According to DFT (r2SCAN), copper silver sulfide (AgCuS) [Cmcm] (remark: without LO-TO splitting) has an ω_max(Γ) of 303 cm-1.
According to DFT (r2SCAN), Y2RhIrB2N2 [P-4m2] has a ħω_p (intraband, unscreened) of 3.16 eV, a lowest bare plasma energy over all polarisations of 3.04 eV, an energy of the lowest-lying plasmon of 12.54 eV, a solar absorptivity of the opaque material of 54 %, a visible light transmission (VLT) through a 10 nm film of 41 % and a bandwidth of hyperbolic dispersion of 0.00 eV.